DFT results

DFT-PBEsol predicts that K2Li2Ba4Ag4Po3Te9 in Pmm2 has a V/N of 30.4 Å^3/atom.

DFT (r2SCAN) gives Ni3Sn2 in R-3m a Fermi-level DOS projected onto Ni 3d orbitals (per eV per Ni atom) of 0.66, a Fermi-level DOS projected onto Sn 5s orbitals (per eV per Sn atom) of 0.053 and a Fermi-level DOS projected onto Sn 5p orbitals (per eV per Sn atom) of 0.32.

r²SCAN and r²SCAN+rVV10 predicts that tetragonal BeZnTe2 in P-4m2, no. 115 (remark: signs depend on the cell's orientation) has an ionic Pockels tensor component r51^ion of -0.06 pm/V and an ionic Pockels tensor component r13^ion of -0.39 pm/V.

DFT (r2SCAN) predicts that tetragonal Zr3PbO8 in I-42m, no. 121 has a distance between the nearest lead and oxygen atoms of 2.08 Å and a distance between the nearest zirconium and oxygen atoms of 2.08 Å.

DFT-PBEsol predicts that cubic Zr4C in Pm-3m, no. 221 (remark: without LO-TO splitting) has a highest-frequency Γ mode without LO–TO splitting of 497 cm⁻¹.

MACE-MPA-0 (machine-learned potential) gives orthorhombic PtCoGeSi in Pmc2_1, no. 26 a frequency of the lowest Γ-point optical mode (negative values denote imaginary frequencies) of 82.60 cm⁻¹.

r²SCAN+U predicts that rhombohedral Cr3CoLi3O8 in R-3m, no. 166 has an ab-plane effective electron mass of 1.8 m_e and an effective electron mass in the c direction of 2.5 m_e.

DFT (LDA) gives Sc8Li3Mg in Cm (remark: doubtful: it includes the strain energy of another functional's geometry) a formation energy referenced to the Cmcm phases of Sc2Mg and Sc2Li of 3.786 meV/atom.